First-principles data

We ran PET-MAD, harmonic, at constant volume, on a structure that the potential relaxed and DFT didn't on ZnLu₂O₄ (No. 62) and found that its constant-volume heat capacity CV at 298 K (MLIP, harmonic approximation) is 142.8 J/(mol K). We ran PBEsol+DMFT on Ba3TaNbTiO9 (P3m1) and found that its coefficient of the T-linear term in the electronic heat capacity is 16.52 mJ/(mol K²). We ran PBEsol+DMFT on CoCr₃ (No. 223) (ε_[001] = -0.8%, uniaxial) and found that its coefficient of the T-linear term in the electronic heat capacity is 26.296 mJ/(mol K²). We ran r2SCAN+rVV10 on PdPbAg₂Cl₈ (No. 10) and found that its energy above the convex hull is 52 meV per atom, its cohesive energy of the solid is 2.85 eV/atom, its electronic DOS g(EF) is 0.10 per eV per atom, its bare electronic specific heat coefficient γ is 2.6 mJ/(mol K²), its ρ_calc is 4.60 g cm⁻³ and its heat of formation with spin-orbit effects included is -0.791 eV/atom. We ran r2SCAN+rVV10 on amorphous Zn–In–O (31.5 at.% Zn, 14.8 at.% In and 53.7 at.% O) (remark: a learned potential made the glass) and found that its phonon entropy Sph (T = 300 K) is 2.83 k_B per atom and its zero-point energy per atom is 57.6 meV per atom. We ran PBEsol+DMFT on A15 Mo₃Ge and found that its coefficient of the T-linear term in the electronic heat capacity is 5.516 mJ/(mol K²). When Ba3CoScO6 (R-3c) is calculated with r2SCAN+U, the constant-volume heat capacity at 50 K is 43 J/(mol K), the constant-volume heat capacity at 100 K is 103 J/(mol K), the constant-volume heat capacity at 200 K is 188 J/(mol K), the constant-volume heat capacity at 298 K is 227 J/(mol K), the constant-volume heat capacity at 600 K is 261 J/(mol K) and the constant-volume heat capacity at 1000 K is 270 J/(mol K). We ran PBEsol+DMFT on a (001) film of MnSi2 (about 15 Å thick, with Ge for the outermost Si) and found that its coefficient of the T-linear term in the electronic heat capacity is 14.409 mJ/(mol K²).